Computed values

Na2Be2Si3O9 [#62]
functional: r2SCAN meta-GGA
unit-cell volume: 754.6 Å³
number of formula units Z: 4

SeOF2 [#11]
functional: DFT-LDA
unit-cell volume (Z = 2): 113.1 Å³

CrBe7 [#225]
functional: r2SCAN meta-GGA
unit-cell volume (32 atoms): 274.9 Å³

Sr5N2Se2 [C2/m]
functional: r2SCAN meta-GGA
unit-cell volume: 478.4 Å³
number of formula units Z: 2

SnPbTe2 [#123]
functional: DFT (PBE)
unit-cell volume (Z = 1): 136.8 Å³
volume per atom: 34.21 Å³

In6Bi3Pt [#8]
functional: DFT (PBEsol)
unit-cell volume (Z = 2): 559.8 Å³

ScSnSe2I [#119]
functional: DFT-LDA
unit-cell volume (10 atoms): 316.5 Å³
volume per atom: 31.65 Å³

CsTaCl6 [R-3]
functional: r2SCAN+rVV10
unit-cell volume (hexagonal axes): 677.3 Å³
number of atoms in the cell: 24